At the HSE06+D3 level, C20H16Br2 (P-1, #2) (under biaxial strain of -0.8% in the (001) plane) shows a calculated E_gap of 4.2 eV. Measurements on Eu2 S4 Sn1 (orthorhombic) find a density of 4.77 g/cm³ (calculated from X-ray doubled cell). At the r2SCAN+rVV10 level, Eu2 S4 Sn1 (Pbam, #55) shows a modulus of rigidity (G) of 34.3 GPa, a modulus of elasticity in tension of 87.1 GPa, a Poisson's ratio of 0.27, a density of 5.47 g/cm3, a B of 63.3 GPa and a universal anisotropy index (5G_V/GR + KV/KR − 6) of 0.17. According to r2SCAN, Ga2 S2 Te1 (I4_1md, #109) has an explicit (electron-phonon) part of the temperature derivative of the energy gap at 300 K of -0.83 meV/K, an electron-phonon zero-point renormalization of the band gap (fixed lattice) of -135 meV and a vibrational correction to the static bandgap at 300 K without lattice expansion of -316 meV. According to HSE06, Br2 O4 Sr3 Te1 (Amm2, #38) has a calculated E_gap of 4.6 eV. According to r2SCAN, Gd1 Li1 S3 Sr1 (C2/m, #12) has an effective mass of electrons of 0.46 m0. According to HSE06, Ge1 Rh1 Ta1 (Pnma, #62) has a calculated band gap in the presence of spin-orbit coupling of 0.00 eV. According to PET-MAD-S 1.6 (machine-learned potential), InGa3As2Bi2 (Amm2) has a ΔHf of -0.2 eV/atom. At the r2SCAN level, Al2 O5 Pb1 (Cmcm, #63) shows a density of 6.11 g/cm3, an energy above the convex hull of competing phases of 121 meV/atom and a cohesion energy of 5.33 eV/atom. According to r2SCAN+rVV10, the Pd(001)–anatase-type TiO2(101) interface (remark: this method failed a lab check: a work of adhesion's change between two substrates) has a work of separation (WoS) of 1.05 J/m^2, an effective work of adhesion min(W_sep, 2γ_metal) of 1.05 J/m^2 and a contact angle θ of 120 °. According to r2SCAN+rVV10, C8H7BrO (Cc, #9) has a bulk modulus B0 of 12 GPa. At the r2SCAN level, half-Heusler HfCoBi (F-43m, #216) shows a C11 of 265 GPa, a C12 of 71.7 GPa and a C44 of 61.0 GPa. According to r2SCAN, Ge2 Sc6 Se3 Sn1 (C2/m, #12) has a C46 of -13.2 GPa. According to r2SCAN, Er2 Si4 Ti3 (P4_12_12, #92) has an absorptive part of the interband relative permittivity at 0.5 eV of 68, an absorptive part of the interband relative permittivity at 0.75 eV of 42, an absorptive part of the interband relative permittivity at 1 eV of 25, an absorptive part of the interband relative permittivity at 1.25 eV of 18, an absorptive part of the interband relative permittivity at 1.5 eV of 19 and an absorptive part of the interband relative permittivity at 2 eV of 17. At the r2SCAN level, Mn1 Se8 V4 (F-43m, #216) (at T = 600 K) shows a cubic force at classical thermal amplitudes (% of harmonic) of 24, a four-phonon percentage of the total scattering rate of heat-carrying phonons of 7 and a Wigner coherence term as a percentage of total κL of 4. At the r2SCAN level, Sc1 Sn1 Y1 (P4/nmm, #129) (remark: metallic, and in good metals electrons carry most of the heat) shows an electron thermal conductivity ke at 300 K (WF law) of 13 W/mK, a K/G of 1.51, a longitudinal elastic wave velocity (vl) of 4.94 km/s, a transverse speed of sound of 2.93 km/s, a mean sound velocity vm of 3.24 km/s, a Debye temp. of 324 K and a minimum lattice thermal conductivity of 0.68 W/mK. At the PBEsol level, Cu2 V3 (I4/mmm, #139) (remark: without LO-TO splitting) shows a highest optical phonon frequency at Γ of 319 cm^-1. According to r2SCAN+U+rVV10, Br5 Cl1 Mo1 Rb2 (Fmm2, #42) has a Cl 3p PDOS per atom integrated over occupied states of 5.4 and a Cl 3p-band center vs. VBM (occupied states) of -2.28 eV. According to r2SCAN shifted to the HSE06 gap+SOC, B4 O7 Pb1 (Pmn2_1, #31) has a photon energy at which the direct absorption coefficient reaches 1 μm⁻¹ of 5.61 eV, a calculated blueshift of the absorption onset from the bandgap of 0.57 eV, a photon energy at which the direct absorption coefficient reaches 10 μm⁻¹ of 5.68 eV, a linear absorption coefficient (direct transitions, 589 nm) of 0.00 per μm and an ideal solar cell efficiency for a 0.5 μm thick absorber with direct absorption only of 0.0 %. According to r2SCAN with HSE06 band edges, the Gd–InAlAs2(001) interface (remark: this method failed a lab check: a barrier's change between two contacts on one III–V crystal; this method failed a lab check: a barrier's change between two nitrides or other such compounds on Si or Ge; 4f levels left out) has an electron injection barrier of 0.46 eV and a hole injection barrier of 0.90 eV. At the r2SCAN level, Al5 Fe1 Hf2 Ir3 Os6 Ta2 Zr1 (P1, #1) shows a modulus of rigidity (G) of 141 GPa and a modulus of elasticity in tension of 357 GPa. At the r2SCAN level, Ge4 Ni15 Pd1 (P4/mmm, #123) shows a Ge 4p PDOS per atom integrated over occupied states of 3.1 and a DOS-weighted average of E − EF over occupied Ge 4p states of -4.98 eV. According to r2SCAN, Ni9 Sb1 Sn2 (P4/mmm, #123) has a ΔHf of -0.1 eV/atom. At the HSE06 level, Ga on As's site next to Sn on Ga's site in zinc-blende GaAs (F-43m) (remark: Ga_As–Sn_Ga(+1) can rearrange into a lower defect) shows a pairing energy for EF at the VBM (energy cost of separating the pair) of 0.30 eV. At the r2SCAN level, Ge1 Mg1 Yb1(112) surface (Pnma, #62) shows an E_vac − EF of 3.7 eV.